DFT results

| crystal | symmetry | functional | result |
|---|---|---|---|
| CaMn3Ge2 | P63/mmc | r2SCAN | elastic stiffness constant C11 120 GPa; elastic stiffness constant C12 62.5 GPa; elastic stiffness constant C13 21.2 GPa; elastic stiffness constant C33 93.6 GPa; elastic stiffness constant C44 33.8 GPa |
| Hf3CoAl3Ge2 | P-62m, no. 189 | r2SCAN | closest Co–Al contact distance 2.48 Å; closest Hf–Co contact distance 2.60 Å; closest Al–Ge contact distance 2.61 Å |
| SrCl2·6H2O | P321, no. 150 | r2SCAN+rVV10 | K/G 2.37; longitudinal wave velocity 4.40 km s⁻¹; speed of sound (transverse waves) 2.29 km s⁻¹; mean acoustic wave velocity 2.56 km s⁻¹; Debye temperature 351 K; minimal lattice thermal conductivity (k_min) 1.1 W/(m·K) |
| Br | Cmce, no. 64 | G0W0+BSE | lowest direct exciton binding energy 0.722 eV; refractive index at 589 nm including excitonic effects 2.648 |